Computed values

| Crystal | System | Method | Remark | Result |
|---|---|---|---|---|
| Pt substituting for Ni at the NiGe(010)/Ge(001) interface | 1.55×10¹⁴ per cm² | HSE06 | an idealized interface; the same calculation in r2SCAN failed its lab check | n-type Schottky barrier height 0.61 eV; hole barrier height 0.14 eV |
| cubic LaRh2(111)/monoclinic Nb2O5(100) | - | r²SCAN+rVV10 with HSE06 band edges | this method failed a lab check: a barrier's change between two metals on one substrate | electron injection barrier 0.26 eV; hole injection barrier 3.85 eV |
| BaO-terminated cubic perovskite-structured BaTiO3(001)–In(101) interface | - | r²SCAN+rVV10 with HSE06 band edges | - | electron injection barrier 0.85 eV |
| Zr(10-10) contact to 1L ZrS3 | - | r²SCAN+rVV10 with HSE06 band edges | the sheet didn't stay whole; this method failed a lab check: a barrier's change between two contacts, against spectra | electron injection barrier -0.208 eV; hole injection barrier 2.23 eV |
| CoSb/6H-SiC(000-1) metal-semiconductor junction | - | r²SCAN with HSE06 band edges | this method failed its lab check | electron injection barrier 1.31 eV; hole injection barrier 1.60 eV |
| Nb2CS2 contact to 1L α-In2Se3 (octahedral In down) | - | r²SCAN+rVV10 with HSE06 band edges | this method failed a lab check: a barrier's change between two contacts, against spectra | electron injection barrier 0.400 eV; hole injection barrier 1.14 eV |
| Hf0.7Mg0.3O1.7/GaN insulator-semiconductor interface | - | r²SCAN with hybrid band edges | a learned potential made the glass; this method failed a lab check: barrier for electrons | conduction band offset (CBO, barrier for electrons) 1.87 eV |
| body-centered cubic W(100)/high-temperature BaGeO3(001) | - | r²SCAN+rVV10 with HSE06 band edges | this method failed a lab check: a barrier's change between two metals on one substrate | electron injection barrier 0.605 eV; hole injection barrier 4.90 eV |